DFT results

At the DFT (r2SCAN) level, the (101) surface of ThCr2Ge2 [I4/mmm] (ending in half a plane of Th over Cr) shows an outer atoms move out from slab middle (Th) of -0.34 Å.